When Mg6 Sr1 Zn6 (Immm) is calculated with r2SCAN meta-GGA, the resistivity at 300 K (a) is 10 μΩ cm, the resistivity at 300 K (b) is 16 μΩ cm and the resistivity at 300 K (c) is 15 μΩ cm.